Simulation summary

When PbBa2Te3 (space group P-3m1, trigonal) is calculated with PBEsol, the electron effective mass is 0.24 m_e.

We ran PBEsol on PbAuAs (space group R3m, rhombohedral) (remark: doubtful: the gap is so narrow that the bands may be crossed or inverted) and found that its calculated bandgap is 0.1 eV.

When the (001) surface of CuPt2S4 (space group P2/m) (ending in half a plane of Pt over Cu, from the bulk band edges) is calculated with HSE06, the E_vac − E_VBM is 5.3 eV.

We ran r2SCAN on Au17Ba2 (space group R-3m, rhombohedral) and found that its interband imaginary permittivity ε″ at 0.5 eV is 148, its interband imaginary permittivity ε″ at 0.75 eV is 80, its interband imaginary permittivity ε″ at 1 eV is 43, its interband imaginary permittivity ε″ at 1.25 eV is 26, its interband imaginary permittivity ε″ at 1.5 eV is 18 and its interband imaginary permittivity ε″ at 2 eV is 11.